orthorhombic Sr5Mn3O8 in F222, no. 22 | r²SCAN+U (remark: the magnetic order is undecided) | net moment: 0.31 μB/atom
rhombohedral BiCO2I3 in R32, no. 155 | r²SCAN+rVV10 | net moment: 0.00 μB/atom
Ag2TeBr4 in P-1 | r²SCAN+rVV10 | net moment: 0.00 μB/atom
monoclinic Ge7Sb2Se10 in Cm, no. 8 | r²SCAN+rVV10 | net moment: 0.00 μB/atom